Simulation summary

When amorphous Fe71Ta17B12 is calculated with r2SCAN meta-GGA (remark: a learned potential made the glass; this method failed its lab check), the lattice thermal conductivity at 300 K is 0.61 W/m-K.

We ran r2SCAN meta-GGA on Co-Nb-Hf-Si metallic glass (20 at.% Nb, 10 at.% Hf and 5 at.% Si, balance Co) (remark: a learned potential made the glass; this method failed its lab check) and found that its lattice thermal conductivity at 300 K is 0.66 W/m-K.